| Formula | Theory | Remark | Result |
|---|---|---|---|
| silver(110) (Fm-3m) on an indium antimonide (110) (F-43m) substrate, fit 2 | r²SCAN+rVV10 | this method failed a lab check: work of separation | W_sep 1.15 J m-2 |
| tantalum disulfide (0001) (P63/mmc) on a lithium iodide (110) (Fm-3m) substrate, fit 3 | r²SCAN+rVV10 | this method failed a lab check: work of separation | W_sep 0.207 J m-2 |
| W(110) on LaPO4(001) (monazite structure) | r²SCAN+rVV10 | this method failed a lab check: a work of adhesion's change between two substrates | W_sep 1.12 J m-2; work of adhesion (lesser of the work of separation and twice the metal surface energy) 1.12 J m-2; Young contact angle θ_Y 135 degrees |
| trinickel silicide (111) (Pm-3m) on a scandium diboride (0001) (P6/mmm) substrate | r²SCAN+rVV10 | - | W_sep 4.71 J m-2; closest atomic contact across the interface 1.97 Å; contact potential difference V_CPD -0.42 eV |
| Fm-3m CsF(110) on Pm-3m CsAu(110), fit 2 | r²SCAN+rVV10 | - | W_sep 0.558 J m-2; closest atomic contact across the interface 2.81 Å; interfacial dipole shift -0.761 eV |
| CuAl(11-2) (C2/m) on a titanium nitride (100) (Fm-3m) substrate, fit 2 | r²SCAN+rVV10 | - | W_sep 1.48 J m-2; closest atomic contact across the interface 1.98 Å; contact potential difference V_CPD 1.57 eV |
| magnesium fluoride (100) (P42/mnm) on an aluminum phosphide (110) (F-43m) substrate | r²SCAN+rVV10 | - | W_sep 1.01 J m-2; closest atomic contact across the interface 1.78 Å; interfacial dipole shift -0.907 eV |
| I-42d CdGeAs2(100) on Pnma CsPbBr3(010) | r²SCAN+rVV10 | - | W_sep 0.428 J m-2; closest atomic contact across the interface 2.40 Å; interfacial dipole shift -0.891 eV |